Simulation summary

When N migration by the interstitial mechanism in antiperovskite Ca3BiN (Pm-3m) (path: the easiest) is calculated with r2SCAN on a learned potential's paths, the barrier height for migration is 0.79 eV. When Ba<sub>3</sub>SrRhO<sub>6</sub> (R-3c, No. 167) is calculated with r²SCAN, the √⟨u²⟩ per Cartesian component for Ba at 0 K is 0.036 angstrom, the √⟨u²⟩ per Cartesian component for Sr at 0 K is 0.038 angstrom, the √⟨u²⟩ per Cartesian component for Rh at 0 K is 0.031 angstrom and the √⟨u²⟩ per Cartesian component for O at 0 K is 0.060 angstrom. When Mn<sub>6</sub>GeSi (P4/mmm, No. 123) is calculated with r²SCAN, the single-crystal elastic constant C11 is 161 GPa, the single-crystal elastic constant C12 is 41.6 GPa, the single-crystal elastic constant C13 is 58.7 GPa, the single-crystal elastic constant C33 is 148 GPa, the single-crystal elastic constant C44 is 99.6 GPa and the single-crystal elastic constant C66 is 92.5 GPa. When Sc4ZrIr5 (P4/mmm) is calculated with r²SCAN (remark: metallic, and in good metals electrons carry most of the heat), the K/μ is 2.35, the longitudinal elastic wave velocity (v<sub>l</sub>) is 4.80 km/s, the shear sound velocity is 2.50 km/s, the average sound velocity is 2.80 km/s, the Debye temp. is 325 K and the glass limit of κ<sub>lat</sub> is 0.83 W m⁻¹ K⁻¹. When AcFeN2 (P3121) is calculated with r²SCAN, the Fe-site V<sub>zz</sub> is -5.60 ×10²¹ V/m², the iron electric field gradient (EFG) asymmetry parameter is 0.06, the Ac-site V<sub>zz</sub> is 19.7 ×10²¹ V/m², the actinium electric field gradient (EFG) asymmetry parameter is 0.54, the N-site V<sub>zz</sub> is 1.59 ×10²¹ V/m² and the nitrogen electric field gradient (EFG) asymmetry parameter is 0.42. When Sc<sub>6</sub>Mg<sub>2</sub>O (10-10) (P-3m1, No. 164) is calculated with r²SCAN, the E<sub>ad</sub> (intact H<sub>2</sub>, r2SCAN) is -0.17 eV. When Cr<sub>2</sub>SnTeO<sub>8</sub> (Cmmm, No. 65) (temperature: 600 K) is calculated with r2SCAN+U, the a-axis lattice thermal conductivity of a single 100 nm grain is 9.2 W m⁻¹ K⁻¹, the b-axis κ<sub>ph</sub> within one 100 nm crystallite is 7.6 W m⁻¹ K⁻¹ and the lattice contribution to the thermal conductivity along c within one grain of size 100 nm is 13 W m⁻¹ K⁻¹. We ran HSE on the point defect Ag<sub>i</sub> in amorphous HfSiNO (atomic ratio Hf:Si:N:O = 18.2:18.2:18.2:45.5) (remark: this method missed its lab check in oxides; a learned potential made the glass) and found that its σ[ε<sub>vert</sub>(0→+1) − E<sub>VBM</sub>] over sites is 0.39 eV, its σ[ε<sub>vert</sub>(0→-1) − E<sub>VBM</sub>] over sites is 0.09 eV and its σ[ε<sub>vert</sub>(-1→0) − E<sub>VBM</sub>] over sites is 0.51 eV. When CaPtF5 (C2/c) is calculated with r2SCAN shifted to the HSE06 gap, the refractive index n (λ → ∞) is 1.75, the electronic contribution to the dielectric constant is 3.06, the 589 nm refractive index is 1.91, the long-wavelength refractive-index anisotropy is 0.487, the 589 nm birefringence is 0.842 and the direct-transition absorption onset at α = 1 × 10⁴ cm⁻¹ is 3.05 eV. When the point defect N<sub>i</sub> in GeSi<sub>3</sub>O<sub>8</sub> (P3<sub>2</sub>21, No. 154) is calculated with r2SCAN, against HSE06's band edges, the position of the defect's donor level below E<sub>CBM</sub> is 4.82 eV, the energy of the defect's acceptor level (E<sub>VBM</sub> = 0) is 4.30 eV and the min(E<sub>T</sub> − E<sub>V</sub>, E<sub>C</sub> − E<sub>T</sub>) for the deepest defect level is 2.67 eV. When WMoSeS<sub>3</sub> (P-6m2, No. 187) is calculated with r2SCAN and r2SCAN+rVV10 (remark: signs depend on the cell's orientation), the ionic contribution to the clamped EO tensor element r<sub>22</sub> is -0.03 pm/V. We ran r²SCAN on Ba2MgAg3Sn4 (P-4m2) and found that its single-crystal elastic constant C11 is 79.1 GPa, its single-crystal elastic constant C12 is 28.0 GPa, its single-crystal elastic constant C13 is 43.6 GPa, its single-crystal elastic constant C33 is 74.1 GPa, its single-crystal elastic constant C44 is 26.9 GPa and its single-crystal elastic constant C66 is 24.5 GPa. We ran r²SCAN on AcMg<sub>2</sub>Pt (Cmcm, No. 63) and found that its Bader volume averaged over Ac sites is 30.5 Å3, its Bader volume averaged over Mg sites is 12.3 Å3 and its Bader volume averaged over Pt sites is 44.6 Å3. We ran r²SCAN on quartz-type AlAsO<sub>4</sub> (01-11) and found that its surface energy σ is 1.04 J m⁻². When CrTiTe<sub>4</sub> (P2/m, No. 10) is calculated with r2SCAN+rVV10, the largest magnetic moment from the spin density integrated over an atomic sphere is 2.98 Bohr magnetons. We ran GGA-PBEsol on MgY<sub>2</sub>HfO<sub>6</sub> (R-3, No. 148) and found that its static relative permittivity is 18.3. We ran r2SCAN+rVV10 on the point defect Zn<sub>Al</sub> in calcium titanate-type MgAl<sub>2</sub>O<sub>4</sub> (1/20 substitution) and found that its M<sub>tot</sub> per cell is 1 Bohr magnetons and its largest local spin magnetic moment μ<sub>spin</sub> is 0.288 Bohr magnetons. When V<sub>6</sub>ZnGa (Amm2, No. 38) is calculated with r²SCAN, the normalized volume derivative of the magnetic moment, (V/M)(dM/dV) is 8.31 and the bulk modulus B is 151 GPa. When Sr<sub>3</sub>Pd<sub>2</sub>Cu (Pnma, No. 62) is calculated with r²SCAN, the Pd 4d orbital occupancy per atom is 9.7, the centre of gravity of the occupied Pd 4d states with respect to the Fermi energy is -2.73 eV, the Cu 3d orbital occupancy per atom is 9.9 and the centre of gravity of the occupied Cu 3d states with respect to the Fermi energy is -2.82 eV. When CrSbF4 (Pmn21) is calculated with r2SCAN+U, the Cr-site V<sub>zz</sub> is -1.78 ×10²¹ V/m², the chromium electric field gradient (EFG) asymmetry parameter is 0.37, the abs(C<sub>Q</sub>) for Cr is 6.46 MHz, the highest Cr NQR frequency is 3.30 MHz, the Sb-site V<sub>zz</sub> is -78.8 ×10²¹ V/m² and the antimony electric field gradient (EFG) asymmetry parameter is 0.36. When Sr<sub>2</sub>NiPd<sub>3</sub>Sn<sub>4</sub> (P-4m2, No. 115) is calculated with r²SCAN, the reflectivity for light of wavelength 450 nm is 49 %, the reflectivity for light of wavelength 550 nm is 59 %, the reflectivity for light of wavelength 633 nm is 65 % and the reflectivity for light of wavelength 650 nm is 66 %. We ran r2SCAN+rVV10 on C<sub>12</sub>H<sub>24</sub>CuN<sub>10</sub>O<sub>8</sub> (P-1, No. 2) and found that its K/μ is 3.52, its longitudinal elastic wave velocity (v<sub>l</sub>) is 4.49 km/s, its shear sound velocity is 2.04 km/s, its average sound velocity is 2.29 km/s, its Debye temp. is 331 K and its glass limit of κ<sub>lat</sub> is 1.1 W m⁻¹ K⁻¹. We ran r2SCAN+rVV10 on Cs2Np2ZrSe6 (C2/m) and found that its Se 4p orbital occupancy per atom is 4.7 and its centroid of the occupied Se 4p PDOS (E<sub>VBM</sub> = 0) is -3.04 eV. We ran r²SCAN on YNi<sub>2</sub>Cu<sub>4</sub> (I4/mmm, No. 139) and found that its reflectivity for light of wavelength 450 nm is 52 %, its reflectivity for light of wavelength 550 nm is 55 %, its reflectivity for light of wavelength 633 nm is 57 % and its reflectivity for light of wavelength 650 nm is 58 %. We ran HSE on Cs<sub>2</sub>BaCd<sub>2</sub>Te<sub>4</sub> (010) (C2/m, No. 12) (7.1 Å thick layer) and found that its surface ionization energy is 3.68 eV. We ran r²SCAN on La<sub>5</sub>Ru<sub>2</sub>Bi (I4/mcm, No. 140) and found that its formation enthalpy is -0.54 eV per atom. We ran r²SCAN on Ca<sub>2</sub>MgAu<sub>3</sub>Zn<sub>4</sub> (P-4m2, No. 115) and found that its Ca-site V<sub>zz</sub> is 2.12 ×10²¹ V/m², its calcium electric field gradient (EFG) asymmetry parameter is 0.34, its abs(C<sub>Q</sub>) for Ca is 2.09 MHz and its highest Ca NQR frequency is 0.443 MHz. When Ti3Bi (Cmcm) is calculated with r²SCAN, the 3d-projected local density of states at the Fermi level per eV per titanium atom is 0.82, the 6s-projected local density of states at the Fermi level per eV per bismuth atom is 0.005 and the 6p-projected local density of states at the Fermi level per eV per bismuth atom is 0.083. We ran GFN1-xTB (tight binding) on Ga<sub>7</sub>NAs<sub>6</sub> (R3m, No. 160) and found that its cell volume per atom is 22.4 A^3/atom. When C<sub>10</sub>H<sub>23</sub>NOZn (P-1, No. 2) is calculated with r2SCAN+rVV10, the hydrostatic pressure coefficient of the energy gap is 232 meV/GPa, the computed dE_g/d ln V is -2.37 eV, the computed derivative of the smallest direct gap with respect to ln V is -2.37 eV and the bulk modulus B is 10.2 GPa. We ran r²SCAN on Sr<sub>2</sub>Cu<sub>2</sub>Ag (Immm, No. 71) and found that its interband contribution to ε<sub>2</sub> at 0.5 eV is 78, its interband contribution to ε<sub>2</sub> at 0.75 eV is 57, its interband contribution to ε<sub>2</sub> at 1 eV is 33, its interband contribution to ε<sub>2</sub> at 1.25 eV is 20, its interband contribution to ε<sub>2</sub> at 1.5 eV is 14 and its interband contribution to ε<sub>2</sub> at 2 eV is 8.5. When ZnMnGa<sub>4</sub>S<sub>8</sub> (C2, No. 5) (temperature: 300 K) is calculated with r²SCAN, the a-axis lattice thermal conductivity of a single 100 nm grain is 4.3 W m⁻¹ K⁻¹, the b-axis κ<sub>ph</sub> within one 100 nm crystallite is 6.1 W m⁻¹ K⁻¹ and the lattice contribution to the thermal conductivity along c within one grain of size 100 nm is 3.9 W m⁻¹ K⁻¹.